First-principles data

crystal & symmetry & method & remark & total magnetic moment [μB/formula unit] \\
\hline
TbFe2Al2B & P4/mmm & r2SCAN & 4f moments left out & 0.00 \\
LuCuSeS & P3m1, no. 156 & PBEsol & - & 0.00 \\
AuBiV$_2$O$_6$ & Pmm2, no. 25 & PBEsol & another spin order may be lower & 1.38 \\
Fe$_8$Ni$_2$In$_3$Ga & Pm, no. 6 & PBEsol & another spin order may be lower & 18.2 \\
V2P & Pmmn & PBEsol & - & 0.00 \\
NiHf(BO3)2 & R-3 & r²SCAN+U & - & 0.00 \\
YAgW$_2$O$_8$ & C2/m, no. 12 & r²SCAN+rVV10 & - & 0.00 \\
ScZrBi & I4/mmm, no. 139 & r²SCAN+rVV10 & - & 0.00 \\
Hg3RhSe2F5 & Cm & r²SCAN+D4 & - & 0.00 \\
IrTe$_6$Br$_3$ & R$\bar{3}$c, no. 167 & r²SCAN+D4 & - & 0.00 \\
Ni$_3$Pd & I4/mmm, no. 139 & r2SCAN & - & 2.69 \\
ZnHfN2 & R-3m & r2SCAN & - & 0.00 \\
La2InGe & Amm2 & r2SCAN & - & 1.01 \\
DyCuOSe & P4/nmm, no. 129 & r²SCANh & 4f moments left out & 0.00 \\
Fe$_{14}$Pd$_{44}$BeSi & Pm, no. 6 & r2SCAN & - & 61.39 \\
FePb$_3$S$_4$ & Cmmm, no. 65 & PBEsol & another spin order may be lower & 3.99 \\
SrMgF4 & Cmc21 & r2SCAN & - & 0.00 \\
Ga$_2$TeS$_2$ & I4$_1$md, no. 109 & r2SCAN & - & 0.00 \\
ScTaCoRu & P4mm, no. 99 & r2SCAN & - & 1.10 \\
VCr$_3$S$_6$ & R$\bar{3}$, no. 148 & GAM & not the ground state & 11.0 \\
BiMoO$_4$ & Pnna, no. 52 & r²SCAN+rVV10 & the magnetic order is undecided & 0.9 \\
K$_2$Cu$_9$CdV$_6$O$_{26}$ & Pm, no. 6 & r²SCAN+U & the magnetic order is undecided & 1.00 \\
Li$_3$MgV$_8$O$_{16}$ & Cm, no. 8 & r2SCAN & another spin order may be lower & 12.99 \\
Tb3CuGeO7 & P63 & r²SCANh & 4f moments left out & 0.00 \\
Fe$_7$Ga & I4/mmm, no. 139 & r2SCAN & - & 17.78 \\
PbCr$_2$GeO$_6$ & P4mm, no. 99 & LDA & another spin order may be lower & 4.0 \\
CuAlSeS & Cc & r²SCAN+rVV10 & - & 0.00 \\
IrCo2Pt & P4/nmm & PBEsol & another spin order may be lower & 3.38 \\
Cd2HfNbO6 & R-3 & r2SCAN & - & 0.00 \\
CuGa$_2$SbTe$_2$ & I$\bar{4}$m2, no. 119 & r2SCAN & - & 0.00 \\
LiCeIn$_2$Br$_6$ & P2$_1$/c, no. 14 & r²SCAN+U & - & 1.0 \\
Ca$_2$Mn$_4$PbGe$_3$ & Amm2, no. 38 & LDA & another spin order may be lower & 7.89 \\